Simulation summary

| Formula | Space group | System | Functional | Remark | Result |
|---|---|---|---|---|---|
| GaCH$_3$Te | C2 | - | r²SCAN+rVV10 | - | formation energy from the elements -0.28 eV per atom |
| CoNi$_5$ | P4/mmm | +1.6% [110] uniaxial strain | MACE-MPA-0 (machine-learned potential) | - | atomic volume 11.0 Å^3/atom |
| B3 BeSe | - | - | DFT (r2SCAN) | - | atomic volume 17.3 Å^3/atom |
| NbCoRh$_2$ | P4/mmm | - | r²SCAN + SOC | - | orbital moment of Nb for c-axis magnetisation -0.007 μB; orbital moment of Co for c-axis magnetisation 0.069 μB; orbital moment of Nb for a-axis magnetisation -0.005 μB; orbital moment of Co for a-axis magnetisation 0.067 μB |
| trigonal LiNbO$_3$ | - | - | DFT-PBEsol | - | lowest optical phonon frequency at Γ (imaginary shown as negative) 147.9 1/cm |
| MgTi$_2$Au | P2$_1$ | - | DFT (r2SCAN) | - | maximum local magnetic moment 0.60 μB; saturation magnetization 0.01 T; magnitude of the spin polarisation of the Fermi-level density of states 1 % |
| CsAsF4 | P21 | - | DFT (r2SCAN) | - | linear strain along a (%) per 1% increase in volume 0.26; Δb/b (%) per 1% ΔV/V 0.38; percent change in lattice parameter c per 1% change in volume 0.49 |
| CaCO$_3$ | P$\bar{1}$ | (001) surface plane, top layer O, then CaC | DFT (r2SCAN) | - | surface relaxation Δz of the outer O atoms (relative to the slab center, outward positive) 0.01 Å |
| Ca$_3$Pt$_8$Ge | R3m | - | DFT (r2SCAN) | - | intraband plasma frequency 3.63 eV; square root of the mean-square Fermi velocity 4.01 ×10⁵ m/s; electrical resistivity times electron MFP 16.0 ×10⁻¹⁶ Ω m²; smallest principal plasma frequency 3.53 eV; maximum plasma energy ħω_p 3.68 eV; resistivity–mean free path product along the best axis 15.7 ×10⁻¹⁶ Ω m² |
| Ba$_3$Ru$_2$ZnO$_9$ | P$\bar{3}$m1 | neutral missing O atom (next to 2 Ru), 30-atom host supercell | DFT-PBEsol | doubtful: the average over energy may be far from the value at the Fermi level itself, and can even change the other way | density of states within about 0.4 eV of the Fermi energy 0.670 states/eV per atom |
| Zr2InN | P63/mmc | - | DFT (r2SCAN) | - | intrinsic resistivity at 300 K 31.0 μΩ cm |
| BaTiN2 | I-42d | at 20 GPa | DFT (r2SCAN) | - | low-frequency dielectric constant 16.5 |